Q: What does r²SCAN give for a substitutional P impurity at the C site (P_{C}) (next to 6 Ta) in Zr2Ta2MoC5 in Cm, No. 8 (on 1 of 15 sublattice sites)?
A: The lattice constant a is 5.632 Å, the lattice constant b is 3.250 Å, the lattice constant c is 13.31 Å, the mean distance from the doped site to its 6 nearest neighbours is 2.491 Å and the change in volume per atom is 3.490 %.

Q: What does r²SCAN give for Ti5GaSi2 in I4/mcm, No. 140 (remark: metallic, and in good metals electrons carry most of the heat)?
A: The bulk over shear modulus is 1.56, the longitudinal sound speed is 7.08 km/s, the transverse sound speed is 4.16 km/s, the mean sound speed is 4.61 km/s, the Debye temperature is 548 K and the minimum lattice thermal conductivity is 1.4 W/(m K).

Task: estimate the r²SCAN result for Ag3MnCr2Se6 in C2/m.
Answer: elastic constant (C46) 5.2 GPa

Q: What does r²SCAN give for LiNb3V8In4 in Pm-3m, No. 221?
A: The density is 7.05 g/cm³, the cohesive energy is 4.26 eV/atom and the states at Fermi level is 0.847 per eV per atom.

Task: estimate the HISS result for Mg2Y6Ga3Si in I4mm (-1.6% biaxial strain in the (001) plane).
Answer: volume 24 Å³/atom

Q: What does r²SCAN give for HfZrTiNiPd3As4 in Pm, No. 6?
A: The field gradient Vzz (Ni) is 3.83 ×10²¹ V/m², the field gradient's asymmetry (Ni) is 0.13, the quadrupole coupling size (Ni) is 15.0 MHz and the highest NQR line (Ni) is 7.51 MHz.

Q: What does r²SCAN give for Tc3Ru in Pm-3m, No. 221?
A: The volume is 14 Å³/atom.

Q: What does r2SCAN+U give for MnIn(BF4)F2 in C2?
A: The hole mass (along b) is 2.5 m_e, the hole mass (at 16° from [101]) is 4.5 m_e and the hole mass (at 3° from [10−1]) is 7.6 m_e.

Q: What does r2SCAN+D3(BJ) give for a substitutional Cl impurity at the S site (Cl_{S}) (site 7 of 8) in NbW3S8 in Pm, No. 6 (on 1 of 32 sublattice sites)?
A: The lattice constant a is 6.360 Å, the lattice constant b is 3.215 Å, the lattice constant c is 11.10 Å, the mean distance from the doped site to its 3 nearest neighbours is 2.472 Å and the change in volume per atom is 0.058 %.

Q: What does r²SCAN give for KNaSmNbO5 in P4/nmm, No. 129 (evaluated at temperature T = 300 K)?
A: The lattice thermal conductivity (a) is 3.3 W/(m K), the lattice thermal conductivity (b) is 3.3 W/(m K) and the lattice thermal conductivity (c) is 2.1 W/(m K).

Task: estimate the r²SCAN result for Y4NiGa12 in Im-3m, No. 229.
Answer: interband ε2 (0.5 eV) 121, interband ε2 (0.75 eV) 68, interband ε2 (1 eV) 61, interband ε2 (1.25 eV) 51, interband ε2 (1.5 eV) 35 and interband ε2 (2 eV) 33

Task: estimate the r2SCAN with HSE06 band edges result for Mg on Cu's site in Cu2CdGeSe2S2 in C2 (in the growth that favours it most).
Answer: formation energy with Fermi level at valence band top (charge +1) -0.03 eV and formation energy with Fermi level at valence band top (charge 0) 1.16 eV

Q: What does r²SCAN give for Ca2BiInO6 in P2_1/c, No. 14?
A: The electron density of states mass is 0.51 m_e, the effective density of conduction states at 300 K is 9.2e+18 per cm³, the distance to the next conduction band is 1.42 eV, the hole mass is 3.3 m_e, the hole density of states mass is 8.4 m_e and the effective density of valence states at 300 K is 6.1e+20 per cm³.

Q: What does vdW-DF3-opt2 give for Cd3NCl2I in Pm, No. 6 (remark: doubtful)?
A: The hole mass (harmonic mean over directions) is 0.376 m_e.

Q: What does r²SCAN give for MnRh5Al4 in P4/mmm, No. 123?
A: The magnetisation is 0.41 T and the spin polarisation at Fermi level is 10 %.

Task: estimate the r²SCAN result for Zr3Ti2NbO in Fd-3m.
Answer: volume 17 Å³/atom

Q: What does r2SCAN+rVV10 give for glassy 34.2In2O3·29.5GeO2·18.8SiO2·17.4ZnO (remark: a learned potential made the glass)?
A: The harmonic heat capacity (500 K) is 0.507 J/(g K) and the harmonic heat capacity (600 K) is 0.526 J/(g K).

Q: What does r2SCAN+U+rVV10 give for ziesite (Cu2V2O7)?
A: The net moment is 0.0 μB/atom.

Q: What does r²SCAN give for Zr7Pd16Ga8Pb in Fm-3m, No. 225?
A: The density is 9.65 g/cm³, the energy above competing phases is 86 meV/atom, the cohesive energy is 4.76 eV/atom and the states at Fermi level is 0.61 per eV per atom.

Q: What does r2SCAN+rVV10 give for LaMnTe4 in P4/nmm, No. 129?
A: The contrast of the reflectance between polarisations at 633 nm is 21 points.

Task: estimate the r²SCAN result for pyrochlore La2Hf2O7 in Fd-3m, No. 227 (evaluated at temperature T = 300 K).
Answer: frequency below which heat is carried (50%) 53 cm-1 and frequency below which heat is carried (90%) 256 cm-1

Q: What does HSE06 give for Si(001)/Sc3Si5(11-20) heterointerface with In atoms occupying Si sites (1.12×10¹⁴ cm⁻²) (remark: an idealized interface; the same calculation in r2SCAN failed its lab check)?
A: The electron barrier is 0.35 eV and the hole barrier is 0.80 eV.

Task: estimate the r2SCAN+U result for FeTaO4 in C2/m, No. 12.
Answer: bulk modulus 188 GPa

Task: estimate the PBEsol result for Ag2CuRu2 in I4/mmm, No. 139.
Answer: density of states within about 0.2 eV of the Fermi level 0.705 states/eV per atom, shear modulus (Hill average) 81.79 GPa, Young's modulus (Hill average) 213.1 GPa, elastic constant C11 340.5 GPa, elastic constant C12 85.44 GPa and elastic constant C13 141.2 GPa

Task: estimate the r²SCAN result for Nd(HCO2)3 in R3m.
Answer: bulk modulus 84 GPa

Q: What does r2SCAN+U give for YFeO3 in R-3c, No. 167?
A: The net moment is 0.0 μB/atom.

Task: estimate the HSE06 result for a substitutional Sn impurity at the Al site (Sn_{Al}) in glassy Al25Hf12.5O62.5 (averaged over sites) (remark: this method failed its lab check; a learned potential made the glass).
Answer: effective correlation energy U (charge 0) -1.18 eV

Q: What does HSE06 with r2SCAN's spin-orbit shift give for the 2D heterostructure WSTe/MoSe2?
A: The theoretical lower sheet's gap is 1.795 eV and the theoretical upper sheet's gap is 1.649 eV.

Task: estimate the r²SCAN result for Cs2KRuOF5 in I4mm, No. 107.
Answer: nearest neighbours (Ru–O) 1.77 Å, nearest neighbours (Ru–F) 2.01 Å, nearest neighbours (K–F) 2.56 Å and nearest neighbours (Cs–F) 3.21 Å

Task: estimate the HSEsol result for Ag2CdGeSeTe3 in Cm.
Answer: theoretical smallest direct gap 0.471 eV

Task: estimate the r2SCAN+U result for CoGaRhO4 in P4_122, No. 91.
Answer: Curie Weiss temperature -31 K

Task: estimate the r²SCAN result for LaP6N12H4 in Aem2, No. 39.
Answer: mean Bader charge (La) 1.71 e, mean Bader charge (P) 3.65 e, mean Bader charge (N) -2.12 e and mean Bader charge (H) 0.46 e